Within r2SCAN meta-GGA, Au1 Cu5 Zn6 (Cmmm) is found to have a ΔE_hull of 11 meV per atom, a cohesive energy per atom of 2.76 eV/atom, a D(EF) of 0.24 per eV per atom, a band-structure Sommerfeld coefficient γ_band of 6.7 mJ/(mol K²), a density of 9.64 g/cm^3 and a heat of formation with spin-orbit effects included of -0.123 eV/atom.
Within r2SCAN+rVV10, BaAuSb (P63/mmc) is found to have a ΔE_hull of 0.0 meV per atom, a cohesive energy per atom of 4.01 eV/atom, a D(EF) of 0.03 per eV per atom, a band-structure Sommerfeld coefficient γ_band of 0.21 mJ/(mol K²), a density of 8.23 g/cm^3 and a heat of formation with spin-orbit effects included of -1.062 eV/atom.